Calculated properties

r2SCAN run on Hf15ZrC8N8 in P1, (0 1 0) surface finished: E_surf = 2.4 J/m²
r2SCAN run on InCr2W2O3F9 in R32, (11-26) surface (remark: may be polar) finished: E_surf = 0.8 J/m²
r2SCAN run on Li3LaAs2 in P-3m1, (01-11) surface, top layer half a layer of Li, then Li and As finished: E_surf = 0.6 J/m²
r2SCAN run on Sc2Ni2Sn in P4/mbm, (110) surface, ending in half a plane of Sn over Sc finished: E_surf = 1.6 J/m²
rMS-RPBEl run on InAuAs2 in C2/m, (010) surface, 3.7 Å film (remark: doubtful: it includes the strain energy of another functional's geometry) finished: E_surf = 0.4 J/m²
r2SCAN+rVV10 run on TeF4 in P212121, (012) surface finished: E_surf = 0.3 J/m²
r2SCAN run on Sn2BiSbTe5 in Cm, (0 1 0) surface, 6.2 Å film finished: E_surf = 0.1 J/m²
r2SCAN run on YTaIr2Sb2 in Pmn2_1, (1 0 0) surface finished: E_surf = 1.6 J/m²
r2SCAN run on NbPd7 in I4/mmm, (1 1 2) surface finished: E_surf = 1.9 J/m²
r2SCAN run on LiZnN in F-43m, (331) surface (remark: may be polar) finished: E_surf = 1.2 J/m²
r2SCAN run on CdCr2Te4 in Fd-3m, (3 1 1) surface finished: E_surf = 0.5 J/m²
r2SCAN+rVV10 run on C2H2F3KO4S in P2_1/c, (1 0 0) surface, top layer F, then F and H finished: E_surf = 0.1 J/m²
r2SCAN run on Mg2ZnSe2S in Cmc2_1, (0 1 0) surface finished: E_surf = 0.5 J/m²
r2SCAN run on YNi3Si2 in C2/m, (0 0 1) surface finished: E_surf = 2.0 J/m²
r2SCAN run on V3Mo3Si2 in R32, (21-31) surface finished: E_surf = 3.0 J/m²
r2SCAN run on K2TeS3 (potassium trithiotellurite) in P2_1/c, (0 1 0) surface finished: E_surf = 0.2 J/m²
r2SCAN run on CoNiPt in P3_112, (0001) surface finished: E_surf = 1.9 J/m²
HSE06 run on Sc3Te2Se2 in C2/m, (110) surface, 7.4 Å film (remark: doubtful: it includes the strain energy of another functional's geometry) finished: E_surf = 0.6 J/m²
r2SCAN run on Sr2PbO4 (strontium orthoplumbate) in Pbam, (1 1 1) surface, top layer 2 O, then Sr finished: E_surf = 0.8 J/m²
r2SCAN run on Pt2Al in Pnma, (100) surface, 10.8 Å film finished: E_surf = 2.0 J/m²
r2SCAN run on Ca3MgO4 in Cmmm, (2 0 1) surface finished: E_surf = 0.8 J/m²
r2SCAN run on Sr2FeAl3O8 in P2_1, (0 1 0) surface finished: E_surf = 1.4 J/m²
r2SCAN run on Nb2Mn in I4/mmm, (1 0 3) surface, no spin finished: E_surf = 2.5 J/m²
r2SCAN run on Ti2BN in Cmcm, (0 0 1) surface, top layer Ti2BN, then Ti2BN finished: E_surf = 2.9 J/m²